Task: estimate the r2SCAN+rVV10 result for AgGaTe2(110) (I-42d) deposited on TiS2(0001) (P-3m1).
Answer: work of separation 0.218 J/m², shortest distance across 3.35 Å and interface dipole -0.799 eV

Q: What does r2SCAN+rVV10 give for P21/m TiS3(10-1) on F-43m ThNiSn(110)?
A: The work of separation is 2.57 J/m², the shortest distance across is 2.23 Å and the interface dipole is 1.29 eV.

Task: estimate the r2SCAN+rVV10 result for FeAl6(100) (Cmcm) deposited on HfS3(001) (P2_1/m) (remark: this method failed a lab check: work of separation).
Answer: work of separation 1.31 J/m²

Q: What does r2SCAN+rVV10 give for P4/nmm HfSiS(001) on P-421m BaS3(001) (remark: this method failed a lab check: work of separation)?
A: The work of separation is 0.23 J/m².

Task: estimate the r2SCAN+rVV10 result for F-43m ZnS(100) on P-1 HfZrO4(001) [baddeleyite (001)].
Answer: work of separation 1.37 J/m², shortest distance across 2.03 Å and interface dipole 0.199 eV

Task: estimate the r2SCAN+rVV10 result for PrB6(111) (Pm-3m) deposited on AcOBr(001) (P4/nmm) (remark: this method failed a lab check: work of separation).
Answer: work of separation 0.300 J/m²

Q: What does r2SCAN+rVV10 give for CaF2(111) (Fm-3m) deposited on InSe(0001) (R3m)?
A: The work of separation is 0.33 J/m², the shortest distance across is 3.26 Å and the interface dipole is 0.12 eV.

Task: estimate the r2SCAN+rVV10 result for PtTe2(0001) (P-3m1) deposited on AcBr3(10-10) (P6_3/m) (remark: this method failed a lab check: work of separation).
Answer: work of separation 0.14 J/m²

Q: What does r2SCAN+rVV10 give for IrO2(101) (P4_2/mnm) deposited on MgF2(101) (P4_2/mnm), lattice match 2 (remark: this method failed a lab check: work of separation)?
A: The work of separation is 2.38 J/m².

Q: What does r2SCAN+rVV10 give for CdTe(110) (F-43m) deposited on BeTe(110) (F-43m)?
A: The work of separation is 0.09 J/m², the shortest distance across is 2.59 Å and the interface dipole is -0.16 eV.

Task: estimate the r2SCAN+rVV10 result for Al2O3(100) (C2/m) deposited on ZnS(110) (F-43m).
Answer: work of separation 0.33 J/m², shortest distance across 2.36 Å and interface dipole 0.05 eV

Task: estimate the r2SCAN+rVV10 result for YZn(111) (Pm-3m) deposited on Al(111) (Fm-3m), lattice match 2.
Answer: work of separation 2.27 J/m², shortest distance across 2.55 Å and contact potential -0.391 eV

Q: What does r2SCAN+rVV10 give for Te2SO7(010) (Pmn2_1) deposited on SnO2(101) (P4_2/mnm), lattice match 2?
A: The work of separation is 0.364 J/m², the shortest distance across is 2.29 Å and the interface dipole is -1.18 eV.

Q: What does r2SCAN+rVV10 give for Ta2N(10-10) (P-31m) deposited on CaCN2(01-12) (R-3m) (remark: this method failed a lab check: work of separation)?
A: The work of separation is 1.65 J/m².

Task: estimate the r2SCAN+rVV10 result for C(0001) (P6_3/mmc) deposited on Mg3Sb2(10-11) (P-3m1) (remark: this method failed a lab check: work of separation).
Answer: work of separation 0.323 J/m²

Q: What does r2SCAN+rVV10 give for Fddd Sc2Se3(001) on Ia-3 Y2O3(110)?
A: The work of separation is 1.16 J/m², the shortest distance across is 1.97 Å and the interface dipole is 1.88 eV.

Q: What does r2SCAN+rVV10 give for WS2(0001) (P6_3/mmc) deposited on AgInO2(11-20) (R-3m)?
A: The work of separation is 0.47 J/m², the shortest distance across is 2.82 Å and the interface dipole is -0.24 eV.

Task: estimate the r2SCAN+rVV10 result for P-3m1 PtS2(0001) on R-3m RbHoO2(0001).
Answer: work of separation 0.426 J/m², shortest distance across 3.51 Å and interface dipole 3.48 eV

Q: What does r2SCAN+rVV10 give for P-3m1 Ac2O3(0001) on P-3m1 CaCd2Sb2(0001)?
A: The work of separation is 0.56 J/m², the shortest distance across is 2.21 Å and the interface dipole is -0.58 eV.

Q: What does r2SCAN+rVV10 give for W(110)/V-terminated 211 MAX-structured V2AlC(0001)?
A: The work of separation is 5.87 J/m², the work of adhesion (at most twice the metal's surface energy) is 5.87 J/m², the contact angle is 60 degrees and the spacing is 2.26 Å.

Q: What does r2SCAN+rVV10 give for AgGaTe2(103) (I-42d) deposited on MoSe2(0001) (P6_3/mmc)?
A: The work of separation is 0.229 J/m², the shortest distance across is 2.87 Å and the interface dipole is 0.238 eV.

Task: estimate the r2SCAN+rVV10 result for GaSb(100) (F-43m) deposited on BiOF(001) (P4/nmm).
Answer: work of separation 0.44 J/m², shortest distance across 2.06 Å and interface dipole 0.94 eV

Q: What does r2SCAN+rVV10 give for CaMg2As2(0001) (P-3m1) deposited on Cu2SiS3(010) (Cc)?
A: The work of separation is 0.82 J/m², the shortest distance across is 2.40 Å and the interface dipole is -1.76 eV.

Q: What does r2SCAN+rVV10 give for Au(100) (Fm-3m) deposited on MoN(10-10) (P6_3mc)?
A: The work of separation is 2.40 J/m² and the shortest distance across is 2.17 Å.

Q: What does r2SCAN+rVV10 give for ZrO2(001) (P4_2/nmc) deposited on MoTe2(0001) (P6_3/mmc), lattice match 2?
A: The work of separation is 0.295 J/m², the shortest distance across is 3.29 Å and the interface dipole is 0.0759 eV.

Q: What does r2SCAN+rVV10 give for Ru(0001) on Ga-ended Ti2GaC(0001) (211 MAX structure) (remark: this method failed its lab check)?
A: The work of separation is 4.45 J/m², the work of adhesion (at most twice the metal's surface energy) is 4.45 J/m² and the contact angle is 68 degrees.

Q: What does r2SCAN+rVV10 give for Na(110) (Im-3m) deposited on Li2O(111) (Fm-3m) (remark: this method failed a lab check: work of separation)?
A: The work of separation is 0.168 J/m².

Q: What does r2SCAN+rVV10 give for P-4m2 Ga2AsP(112) [zincblende (110)] on F-43m NbRuSb(110)?
A: The work of separation is 1.81 J/m², the shortest distance across is 2.48 Å and the interface dipole is 0.77 eV.

Task: estimate the r2SCAN+rVV10 result for SrBi2O4(100) (C2/m) deposited on RbNdS2(10-14) (R-3m).
Answer: work of separation 0.40 J/m², shortest distance across 2.59 Å and interface dipole -0.19 eV

Task: estimate the r2SCAN+rVV10 result for MgTe(11-20) (P6_3mc) deposited on MgB7(011) (Imma).
Answer: work of separation 1.24 J/m², shortest distance across 2.27 Å and interface dipole -0.429 eV

Q: What does r2SCAN+rVV10 give for P42/mcm AgTaF6(102) on F-43m BAs(110)?
A: The work of separation is 0.74 J/m², the shortest distance across is 1.47 Å and the interface dipole is 0.80 eV.

Task: estimate the r2SCAN+rVV10 result for CoAl(110)/rhenium diboride-structured ReB2(11−20).
Answer: work of separation 4.47 J/m², work of adhesion (at most twice the metal's surface energy) 4.47 J/m², contact angle 48 degrees and spacing 1.81 Å